{"formula": "molybdenum phosphide (MoP)", "sg": "P6̄m2", "xc": "PBE", "volume of the conventional unit cell [Å³]": 29.09, "number of atoms in the cell": 2}
{"formula": "EuO₈RbTe₂", "sg": "C2/c", "xc": "r2SCAN", "volume of the conventional unit cell [Å³]": 657.6, "number of atoms in the cell": 48}
{"formula": "AgGa₄InS₄Se₄", "sg": "P4̄2m", "xc": "BLYP", "volume of the conventional unit cell [Å³]": 381.3, "number of atoms in the cell": 14}
{"formula": "Ir₄Li₃Te₁₂Zr₂", "sg": "Pm", "xc": "r2SCAN+rVV10", "volume of the conventional unit cell [Å³]": 514.9, "number of atoms in the cell": 21, "volume per atom [Å³]": 24.52}
{"formula": "Al₃IrY₁₀", "sg": "P6₃/mmc", "xc": "r2SCAN", "volume of the conventional unit cell [Å³]": 774.8, "number of atoms in the cell": 28}
{"formula": "Pb2Sn3HgS6", "sg": "Cm", "xc": "HSE06", "volume of the conventional unit cell (24 atoms) [Å³]": 626.7}
{"formula": "ITaTe₄", "sg": "P1̄", "xc": "PET-OMat-S+D3(BJ) (machine-learned potential)", "volume of the conventional unit cell [Å³]": 369.3, "number of atoms in the cell": 12}
{"formula": "Ni₂S₅Y₂", "sg": "Immm", "xc": "r2SCAN+rVV10", "volume of the conventional unit cell (Z = 4) [Å³]": 635.0}
{"formula": "N₆Sc₈Zr", "sg": "R3̄", "xc": "HSE06", "volume of the conventional unit cell (hexagonal axes) [Å³]": 634.8, "number of atoms in the cell": 45, "volume per atom [Å³]": 14.11}
{"formula": "H₂KN", "sg": "I4̄", "xc": "PBEsol", "volume of the conventional unit cell [Å³]": 614.7, "number of formula units Z": 8}
{"formula": "WO2", "sg": "Fm-3m", "xc": "HSE06", "volume of the conventional unit cell (Z = 4) [Å³]": 116.3, "volume per atom [Å³]": 9.694}
{"formula": "HNaO₃PTl", "sg": "C2", "xc": "r2SCAN+rVV10", "volume of the conventional unit cell (Z = 4) [Å³]": 417.8}